r²SCAN run on O2Sc5 (C2/c, no. 15) finished: maximum atomic magnetic moment μ_max = 0.27 Bohr magnetons, net magnetization = 0.00 T, Fermi-level spin polarization magnitude = 0.00 %
DD-r2SCANH run on H4Pb (C2/c, no. 15), at p = 1 GPa finished: calculated direct gap Eg,dir = 6.232 eV
r²SCAN run on Al4NiPtRh2 (R-3m, no. 166) finished: density of states at the Fermi energy = 0.59 per eV per atom
PBEsol on HSE06 bands with spin–orbit coupling run on stannite CZGS (I-42m, no. 121), mobile holes (h⁺) finished: a-axis drift mobility (300 K) = 80 cm²/Vs, drift mobility along the c axis at 300 K = 100 cm²/Vs
r2SCAN+rVV10 run on CsTl3Se2 (C2/m) finished: ΔE(VB1–VB2) = 0.14 eV
MACE-MPA-0 (machine-learned potential) run on molybdenum monocarbide (MoC) (F-43m, no. 216) finished: Debye temperature ΘD from the average sound velocity = 201.6 K [measured: MoC (phase not stated): Debye temperature 620 K]
r²SCAN run on glassy B22Co73Zr5 (remark: a learned potential made the glass; this method failed its lab check) finished: κL(300 K) = 0.89 W/m-K
r2SCAN with HSE06 band edges run on Be2CdSe3 (Fdd2, no. 43), Be self-interstitial (Be_i) finished: (−1/−2) double acceptor level above the valence band = 2.71 eV, (−1/−2) double acceptor level below the conduction band = 0.64 eV
r2SCAN+rVV10 run on Cu3STe (P21/m, no. 11) finished: unscreened Drude ħω_p = 2.87 eV, minimum unscreened ħω_p over polarizations = 1.82 eV, ħω of the lowest plasmon = 1.93 eV, spectral width of the transmission window above the plasmon = 0.00 eV, solar energy absorption of an opaque layer = 60 %, daylight transmittance of a 10 nm film = 73 %
r2SCAN+rVV10 run on C9H10N4O2S (P-1) finished: mean Bader charge on carbon atoms = 0.18 e, mean Bader charge on hydrogen atoms = 0.20 e, mean Bader charge on oxygen atoms = -0.52 e, mean Bader charge on nitrogen atoms = -0.65 e, mean Bader charge on sulfur atoms = -0.05 e
r²SCAN run on Ti3Ge (Pmmn) finished: absorptive part of the interband relative permittivity at 3 eV = 16, absorptive part of the interband relative permittivity at 5 eV = 8.7
MS1 run on ScV2(110) (I4/mmm, no. 139), slab thickness = 9.0 Å finished: average DOS within approximately ±0.2 eV of the Fermi level = 1.067 states/eV per atom
r²SCAN run on CaScTl (Pnma, no. 62), spin polarization neglected finished: crystal density = 5.76 g/cm³, atomisation energy per atom = 3.13 eV/atom
r2SCAN with the gap of HSE06, with independent particles run on CrO3Rb2 (Cmce, no. 64) finished: film extinction coefficient at 365 nm = 0.08, optical constant n of the film at a wavelength of 365 nm = 1.97
r2SCAN+rVV10 run on CeNI (P4/nmm) finished: E_hull = 0.0 meV per atom, atomisation energy per atom = 5.33 eV/atom, crystal density = 6.36 g/cm³, heat of formation with spin-orbit effects included = -1.792 eV/atom
rVV10 run on chromium sulfur bromide (CrSBr) (Pmmn, no. 59) finished: lowest ω_opt(Γ) (< 0 if imaginary) = 70.86 cm⁻¹
r2SCAN+U run on Ge4Mn2O12Zr (P4/nbm, no. 125) finished: cell volume per atom = 12 A^3/atom
HSE run on W2(PO4)3 (R-3) finished: max abs(m) in W atomic spheres = 0.95 Bohr magnetons
r²SCAN run on ScMgIr2 (P4/mmm) finished: ρλ product along the least favorable axis = 11.1 ×10⁻¹⁶ Ω m²
HSE run on F6K2Nb (P42/mnm, no. 136) finished: calculated smallest direct band-gap energy Eg,dir = 2.42 eV
r²SCAN run on Al11Y3 (Immm, no. 71) finished: energy width ΔE of the hyperbolic window = 0.00 eV, mean imaginary dielectric constant ε₂ due to interband transitions at wavelengths of 800 to 2500 nm = 58
r²SCAN run on SmSnZn (P63/mmc, no. 194) finished: Sm-5d N(EF) per eV per Sm atom = 0.32, Zn-3d N(EF) per eV per Zn atom = 0.005, Sn-5s N(EF) per eV per Sn atom = 0.006, Sn-5p N(EF) per eV per Sn atom = 0.099
r²SCAN run on EuCu2SiS4 (I-42m) finished: opposite-spin valence band edge below the VBM = 0.72 eV, onset of opposite-spin states above the bottom of the conduction band = 0.15 eV
r2SCAN shifted to the HSE06 gap with spin–orbit coupling run on Na2NpO5Rb (Immm, no. 71) finished: zero-frequency electronic refractive index = 1.87, high-frequency dielectric constant = 3.49, n(589 nm) = 1.93, optical birefringence (λ → ∞) = 0.044, birefringence at a wavelength of 589 nm = 0.023, Abbe number = 16
SCAN+rVV10 run on O16SeSr2TeV4 (C2/m, no. 12) finished: ΔEf = -2.4 eV/atom
PET-OMAD-S (machine-learned potential) run on AgCd2GaTe4 (I-42m, no. 121) (remark: without LO-TO splitting) finished: highest phonon wavenumber at q = 0 (without LO–TO splitting) = 195 cm⁻¹
WC run on AgAuPt6 (P4/mmm, no. 123), +1.5% biaxial strain parallel to (001) finished: average DOS within approximately ±0.2 eV of the Fermi level = 0.934 states/eV per atom
r2SCAN+rVV10 run on amorphous Ge18Te66Se16 (remark: a learned potential made the glass; this method failed its lab check; its conductivities tend to be low) finished: κAF at 600 K = 0.124 W/m-K
r²SCAN run on Gd4Mo4O11 (Pbam, no. 55) finished: ΔEf = -2.9 eV/atom
r²SCAN run on Ti5AlSb2 (I4/mcm) finished: ΔEf = -0.6 eV/atom
r2SCAN shifted to the HSE06 gap run on alpha-Na2NpO4 finished: optical absorption edge at 1 μm⁻¹ (direct transitions only) = 4.26 eV, calculated absorption onset energy minus bandgap = 0.83 eV, optical absorption edge at 10 μm⁻¹ (direct transitions only) = 4.73 eV, absorption coefficient at 589 nm from direct transitions = 0.00 per μm, theoretical maximum power conversion efficiency of a 0.5 μm thick solar cell from direct absorption = 0.2 %
GGA-PBEsol run on CuRu7 (Fm-3m, no. 225) finished: cell volume per atom = 13 A^3/atom